DFT results

VCrIr3Co3 (space group P-6m2) was studied in DFT-PBEsol, where its conventional cell volume equals 96.65 Å³ and its number of atoms in the cell equals 8. LaAg10Zn2 (space group Fmmm) was studied in DFT-r2SCAN, where its conventional cell volume (Z = 4) equals 961.5 Å³. Within DFT-HSE06, BaPdLiGa (space group R3m) is found to have a conventional cell volume (hexagonal axes) of 297.5 Å³, a number of formula units Z of 3 and a volume per atom of 24.80 Å³. Within r²SCAN+rVV10, alpha-magnesium chloride (space group R-3m) is found to have a conventional cell volume (hexagonal axes) of 199.2 Å³, a number of atoms in the cell of 9 and a volume per atom of 22.13 Å³.